We ran r²SCAN on K2Pt (space group Fm-3m) and found that its volume of the unit cell is 430.0 Å³ and its number of atoms in the cell is 12.

When CdI2-type I₂Mg is calculated with r2SCAN+rVV10, the volume of the unit cell is 102.8 Å³ and the number of formula units Z is 1.